Computed values

Calculations on CuZnF4 in C2/c with DFT (r2SCAN) yield an elastic constant C$_{11}$ of 186 GPa, an elastic constant C$_{12}$ of 38.1 GPa, an elastic constant C$_{13}$ of 74.9 GPa, an elastic constant C$_{22}$ of 67.0 GPa, an elastic constant C$_{23}$ of 36.1 GPa and an elastic constant C$_{33}$ of 137 GPa. Calculations on ZrSiAs$_2$ in Pm, monoclinic with DFT (r2SCAN) yield an elastic constant C$_{46}$ of -2.1 GPa.